K2PbO3 (space group P63/mcm), at 600 K; DFT (r2SCAN); single-grain lattice thermal conductivity κ_l (a axis, 100 nm grain) 1.8 W m-1 K-1; lattice contribution to the thermal conductivity along b within one grain of size 100 nm 1.8 W m-1 K-1; intragranular κ_lat along the c axis (grain size 100 nm) 1.1 W m-1 K-1
In3AlCl6 (indium aluminum chloride) (space group Cmc2_1, No. 36); r2SCAN+rVV10; number of electrons in occupied 5s states per In atom 1.9; occupied In 5s band center relative to the valence band maximum -2.19 eV; number of electrons in occupied 5p states per In atom 0.8; number of electrons in occupied 3p states per Al atom 1.5; number of electrons in occupied 3p states per Cl atom 5.4; occupied Cl 3p band center relative to the valence band maximum -3.26 eV
Ti5SiSb2 (space group I4/mcm); DFT (r2SCAN); density of states at the Fermi energy including spin-orbit interaction 0.80 per eV per atom
Pb2Bi2Te5 (lead bismuth telluride) (space group P-3m1, No. 164); r2SCAN+rVV10; Fermi-level density of states 0.069 per eV per atom
CsBiCrCl6 (cesium bismuth chromium chloride) (space group C2, No. 5); r2SCAN+U+rVV10 shifted to the HSE06 gap; direct absorption onset at α = 1 μm⁻¹ 3.32 eV; theoretical onset energy in excess of the band gap E_g 0.06 eV; direct absorption onset at α = 10 μm⁻¹ 5.76 eV; optical absorption coefficient for vertical transitions at a wavelength of 589 nm 0.00 per μm; theoretical maximum power conversion efficiency of a 0.5 μm thick solar cell from direct absorption 0.7 %
C8H7BrN4 (space group Pca2_1, No. 29); r2SCAN+rVV10; E_hull 332 meV per atom; cohesive energy 4.87 eV per atom; theoretical density 1.86 g/cm³
KSr2PuBr8 (potassium strontium plutonium bromide) (space group P2/m, No. 10); r2SCAN+rVV10; E_hull 74 meV per atom; cohesive energy 3.83 eV per atom; theoretical density 4.11 g/cm³; E_form (SOC) -2.120 eV per atom
Ir-Hf-Ga compound Ir2HfGa (space group P4/mmm, No. 123); DFT (r2SCAN); number of electrons in occupied 5d states per Ir atom 8.0; iridium 5d band centre (filled states only, Fermi level at zero) -3.49 eV; number of electrons in occupied 5d states per Hf atom 3.0; hafnium 5d band centre (filled states only, Fermi level at zero) -4.16 eV; number of electrons in occupied 4s states per Ga atom 1.1; gallium 4s band centre (filled states only, Fermi level at zero) -8.16 eV
KAg5F8 (potassium silver fluoride) (space group P1, No. 1); DFT (r2SCAN); Weiss constant θ -64 K
Li2Ca (space group Fd-3m), (100) surface, ending in half a plane of Li over Ca; DFT (r2SCAN); work function 2.89 eV
LaScN2 (space group P4/nmm); DFT (r2SCAN); V/N 15.6 A^3/atom
K3NpO4(OH)2·2H2O (space group P21/c); DFT (r2SCAN); incompressibility 34 GPa
Ag2Al2TeS3 (space group C2, No. 5), p-type carriers; r2SCAN with spin–orbit coupling; thermoelectric power at 900 K and a carrier density of 1e+18 cm⁻³ 814 uV/K; thermoelectric power at 900 K and a carrier density of 1e+19 cm⁻³ 615 uV/K; thermoelectric power at 900 K and a carrier density of 1e+20 cm⁻³ 417 uV/K; thermoelectric power at 900 K and a carrier density of 1e+21 cm⁻³ 218 uV/K
MgRu4Si3 (magnesium ruthenium silicide) (space group P4/mmm, No. 123); DFT (r2SCAN); plasma frequency 6.24 eV; square root of the mean-square Fermi velocity 6.69 ×10⁵ m/s; λ × ρ_0 9.80 ×10⁻¹⁶ Ω m²; min. plasma freq. 5.95 eV; maximum plasma frequency 6.38 eV; ρ × λ (best axis) 9.48 ×10⁻¹⁶ Ω m²
Li3ScAs2 (lithium scandium arsenide) (space group P-3m1, No. 164); DFT (r2SCAN); theoretical density 3.73 g/cm³; signed distance to the hull of all other phases (positive above) 26 meV per atom; cohesive energy 3.47 eV per atom; DOS at the Fermi level 0.01 per eV per atom
CuFeAlSe4 (copper iron aluminum selenide) (space group P4_122, No. 91); DFT (r2SCAN); V/N 19.7 A^3/atom
MgB2C2(010) surface (space group Pnnm, No. 58); DFT (r2SCAN); VBM depth below vacuum 2.51 eV
Pt5Cu4 (space group I4/mmm); r2SCAN+SOC (remark: doubtful: it includes the strain energy of another functional's geometry); enthalpy of formation -0.11 eV per atom
4H-SiC (space group P63mc), N on C's site next to P on C's site; DFT (r2SCAN); energy of the lowest-lying structure found with net charge +2 and pair distance 4.35 Å, referenced to the closest pair -0.11 eV; energy of the lowest-lying structure found with net charge +2 and pair distance 4.36 Å, referenced to the closest pair -0.11 eV
hexagonal NbB2(10-11)/rhombohedral Ga2O3(0001) junction; r2SCAN+rVV10; minimum interfacial distance 2.08 angstrom; interface dipole -0.46 eV
YW4Cu3O12 (yttrium tungsten copper oxide) (space group Im-3, No. 204), on the lattice of YCr4Cu3O12; DFT (r2SCAN); incompressibility 405 GPa
C30H34O2 (space group P-1, No. 2); r2SCAN+rVV10; first-order pressure coefficient of the electronic gap -91.0 meV/GPa; theoretical change in band gap per unit volumetric strain 1.06 eV; theoretical rate of change of the minimum vertical gap with the natural logarithm of volume 0.70 eV; modulus of hydrostatic compression 11.6 GPa
Mn2OsSi (manganese osmium silicide) (space group Pmmm, No. 47); DFT (PBEsol) (remark: doubtful); enthalpy of formation -0.25 eV per atom
La-Pt-Sn compound LaPtSn3 (space group Cmmm, No. 65); DFT (r2SCAN); electric field gradient V_zz at La -2.62 ×10²¹ V/m²; asymmetry parameter η of the La EFG tensor 0.96; La NQCC (absolute value) 13.1 MHz; highest zero-field quadrupole resonance frequency of the La nuclei 2.52 MHz
La2Ta3O8S2 (space group Pnnm, No. 58), at 300 K; DFT (r2SCAN); phononic part of the thermal conductivity 4.4 W m-1 K-1; lattice thermal conductivity without isotope scattering 4.5 W m-1 K-1; phonon thermal conductivity κ_ph in grains of size 100 nm 3.0 W m-1 K-1; thermal diffusivity of the lattice 2.0 mm²/s; volumetric heat capacity at constant volume 2.23 MJ/(m³ K); heat-capacity-weighted anharmonic linewidth (% of frequency) 2.0
FeB-type hafnium monosilicide, conduction electrons; HSE06 with spin–orbit coupling; maximum S²σ/τ at 300 K 7.8 ×10¹⁰ W/(m K² s); maximum S²σ/τ at 600 K 26 ×10¹⁰ W/(m K² s); maximum S²σ/τ at 900 K 41 ×10¹⁰ W/(m K² s)
Sc-Rh-Pt compound ScRhPt2 (space group P4/mmm, No. 123); OFR2; theoretical electronic band gap 0.00 eV
MgV6Ge6 (magnesium vanadium germanide) (space group P6/mmm, No. 191); DFT (r2SCAN); single-crystal elastic constant C11 278 GPa; single-crystal elastic constant C12 95.7 GPa; single-crystal elastic constant C13 73.0 GPa; single-crystal elastic constant C33 262 GPa; single-crystal elastic constant C44 79.2 GPa
B2NP (space group P3m1, No. 156), at 16 GPa; revM11; theoretical electronic band gap 5.03 eV
Ca2BiAlO6 (calcium bismuth aluminum oxide) (space group P2_1/c, No. 14); DFT (r2SCAN); number of electrons in occupied 2p states per O atom 5.2; occupied O 2p band center relative to the valence band maximum -1.62 eV
RbCu2Br3 (space group Cmcm), S substituting for Br (4-fold site), 1 in 12; WC; cell spin magnetic moment 0.997 μB; largest local spin magnetic moment μ_spin 0.187 μB
MgAs2O6 (space group P-31m); DFT (r2SCAN); unit cell dimension a 4.774 angstrom; unit cell dimension c 4.532 angstrom; theoretical density 5.014 g/cm³; mean nearest-neighbour distance 1.866 angstrom